Simulation summary

We ran DFT (r2SCAN) on O3SeTl (space group P2_1/c) and found that its energy above hull is 0.0 meV/atom, its cohesive energy is 3.48 eV/atom, its density is 6.68 g/cm³ and its formation energy with spin-orbit coupling is -0.822 eV/atom.

When AgCu3F12K4 (space group Im-3m) is calculated with DFT (r2SCAN), the energy above hull is 4 meV/atom, the cohesive energy is 3.74 eV/atom and the density is 4.08 g/cm³.